Stillinger-Weber (force field) run on tetragonal Zn2HgTe3 (No. 119) finished: minimum optical phonon frequency ω_min at the Γ point (imaginary modes negative) = 51.46 cm-1
PBE run on orthorhombic TiW2Ta (No. 47) finished: minimum optical phonon frequency ω_min at the Γ point (imaginary modes negative) = 122.3 cm-1